DFT results

| formula | space group | method | remark | result |
|---|---|---|---|---|
| K2UO2I4 | #12 | r2SCAN+rVV10 | - | E_above_hull 83 meV/atom; cohesive energy (E_coh) 4.07 eV/atom; ρ 4.58 g/cm3; DFT+SOC formation energy -1.924 eV/atom |
| Cs2CuPuBr6 | #12 | r2SCAN+rVV10 | - | E_above_hull 21 meV/atom; cohesive energy (E_coh) 3.52 eV/atom; ρ 5.12 g/cm3; DFT+SOC formation energy -1.680 eV/atom |
| BaPaBeAs3 | P21/m | r2SCAN+rVV10 | - | E_above_hull 34 meV/atom; cohesive energy (E_coh) 4.71 eV/atom; ρ 6.22 g/cm3; DFT+SOC formation energy -1.029 eV/atom |
| Li4NiMoO6 | #5 | r2SCAN+U | - | E_above_hull 37 meV/atom; ρ 4.34 g/cm3 |
| Ba4Sm2Cu2O9 | #118 | r2SCAN+U | 4f levels left out | E_above_hull 0.0 meV/atom; ρ 6.81 g/cm3; net magnetic moment excluding 4f moments 0.00 μB per formula unit |
| AgRhSe2 | P63/mmc | r2SCAN meta-GGA | - | E_above_hull 32 meV/atom; cohesive energy (E_coh) 3.70 eV/atom; ρ 6.86 g/cm3 |
| Na5AuSe12 | P21 | r2SCAN+rVV10 | - | E_above_hull 0.0 meV/atom; cohesive energy (E_coh) 2.92 eV/atom; ρ 4.47 g/cm3; DFT+SOC formation energy -0.589 eV/atom |
| FrTlMnCl4 | #11 | r2SCAN+U+rVV10 | - | E_above_hull 53 meV/atom; ρ 4.75 g/cm3; DFT+SOC formation energy -1.649 eV/atom |